DFT results

At the r²SCAN+rVV10 level, Sr2AuAs2 [C2/m] shows a L* of 69, a CIELAB a* of 0.00, a color parameter b* of -3 and a CIE 1976 a,b chroma of 3. At the r2SCAN meta-GGA level, Ga₅Au₂Mg₄ [P2/m] shows a L* of 91, a CIELAB a* of 1, a color parameter b* of 2 and a CIE 1976 a,b chroma of 2. According to r2SCAN meta-GGA, AgPtMg₆ [R-3m] has a L* of 88, a CIELAB a* of -5, a color parameter b* of 0.00 and a CIE 1976 a,b chroma of 5. According to r2SCAN meta-GGA, Ru₂NbY [Fm-3m] has a L* of 78, a CIELAB a* of -1, a color parameter b* of 4 and a CIE 1976 a,b chroma of 4. At the r2SCAN meta-GGA level, Nb3Rh2Ir [P4/mmm] shows a L* of 82, a CIELAB a* of -2, a color parameter b* of -1 and a CIE 1976 a,b chroma of 2. At the r2SCAN meta-GGA level, Ti4Ru3Ir [Pmmm] shows a L* of 80, a CIELAB a* of 2, a color parameter b* of -3 and a CIE 1976 a,b chroma of 4. At the r2SCAN meta-GGA level, SmCu4Ag [F-43m] shows a L* of 81, a CIELAB a* of -3, a color parameter b* of 6 and a CIE 1976 a,b chroma of 6. At the r2SCAN meta-GGA level, SnIr₅Hf₂ [Pbam] shows a L* of 78, a CIELAB a* of -1, a color parameter b* of -1 and a CIE 1976 a,b chroma of 2. According to r2SCAN meta-GGA, Fe₇Mn [I4/mmm] has a L* of 75, a CIELAB a* of 0.00, a color parameter b* of 3 and a CIE 1976 a,b chroma of 3. At the r2SCAN meta-GGA level, SrMgAu2Si [I-4m2] shows a L* of 82, a CIELAB a* of 0.00, a color parameter b* of -1 and a CIE 1976 a,b chroma of 1. At the r2SCAN meta-GGA level, CaCu5-type Fe₅Th shows a L* of 81, a CIELAB a* of -2, a color parameter b* of 4 and a CIE 1976 a,b chroma of 4. According to r2SCAN meta-GGA, RhLa₂Si [P2₁/m] has a L* of 74, a CIELAB a* of 2, a color parameter b* of -1 and a CIE 1976 a,b chroma of 2.